Calculated properties

Crystal  Symmetry  Functional  Result
Rb2AuCuSe2  C2/m  SG4  volume of the unit cell 409.5 Å³; number of atoms in the cell 12; volume per atom 34.12 Å³
Al3GaSb2As2  Amm2  PBEsol  unit cell volume 435.7 Å³; number of formula units Z 2